Q: What does r²SCAN give for YZr2NbSnC3 (P63mc)?
A: The unit cell volume is 251.4 Å³ and the number of atoms in the cell is 16.

Q: What does r2SCAN+U give for monoclinic V₃O₅ (Cm)?
A: The volume of the unit cell (Z = 4) is 359.4 Å³ and the volume per atom is 11.23 Å³.

Q: What does PET-OMat-S (machine-learned potential) give for ScGaInYN4 (Pm)?
A: The volume of the unit cell (8 atoms) is 120.9 Å³ and the volume per atom is 15.11 Å³.

Q: What does r²SCAN give for rhombohedral ZnMg₄Se₅ (R3m)?
A: The conventional cell volume (hexagonal axes) is 764.0 Å³ and the number of formula units Z is 3.

Q: What does r²SCAN give for 2H-Co₇La₂?
A: The unit cell volume is 554.4 Å³ and the number of atoms in the cell is 36.

Task: estimate the r²SCAN result for orthorhombic IrMnMoSi (Imm2) (remark: doubtful).
Answer: unit-cell volume 107.3 Å³ and number of atoms in the cell 8

Q: What does PBEsol give for trigonal NiTi₂CN₂ (P3m1)?
A: The cell volume V is 58.72 Å³ and the number of formula units Z is 1.

Q: What does r²SCAN give for trigonal TaHf₂C₃ (P3̄m1)?
A: The cell volume (6 atoms) is 71.71 Å³ and the volume per atom is 11.95 Å³.

Q: What does MACE-MPA-0 (machine-learned potential) give for rutile VO₂?
A: The unit-cell volume (6 atoms) is 62.05 Å³ and the volume per atom is 10.34 Å³.

Q: What does PBE0 give for Ba3Sr3Be2O8 (R32)?
A: The unit cell volume (hexagonal axes) is 770.9 Å³ and the number of formula units Z is 3.

Q: What does PBE+D3(BJ) give for orthorhombic GaAgTe₂ (Pmn2₁)?
A: The unit-cell volume (Z = 2) is 247.6 Å³.

Q: What does r²SCAN give for ScRhZrRuTe2 (R3m)?
A: The volume of the conventional unit cell (hexagonal axes) is 744.8 Å³ and the number of formula units Z is 6.

Q: What does r²SCAN give for scheelite-type ReKO₄?
A: The unit cell volume (Z = 4) is 405.8 Å³ and the volume per atom is 16.91 Å³.

Task: estimate the PBEsol result for cooperite (PtS).
Answer: unit cell volume (4 atoms) 73.21 Å³ and volume per atom 18.30 Å³

Q: What does r²SCAN give for cubic Rh₃LaC (Pm3̄m)?
A: The unit cell volume (5 atoms) is 75.85 Å³.

Task: estimate the PBE result for chalcopyrite AlAgS₂ (I4̄2d).
Answer: unit-cell volume 347.2 Å³ and number of atoms in the cell 16